1. double perovskite Cs₂LiGdBr₆: PBE net magnetic moment 7.0 μB/formula unit
2. L10 iron palladium in #123: SCAN total magnetic moment 3.44 μB/formula unit
3. SrGdAuTe₃ in #63: r2SCAN+rVV10 magnetic moment 0.00 μB per formula unit
4. Na₂Mg₅Ga₃ in #139: r²SCAN total magnetic moment 0.00 μB per formula unit
5. NaTlBr4 in P21/c: r2SCAN+rVV10 total magnetic moment per formula unit 0.00 μB
6. Ni₂OsIr₃ in #123: r²SCAN net magnetic moment 0.00 μB per formula unit
7. RaVN₂F₄ in #119: r2SCAN+U total magnetic moment per formula unit 0.00 μB
8. ThW₂ in #227: r²SCAN total spin moment per formula unit 0.00 μB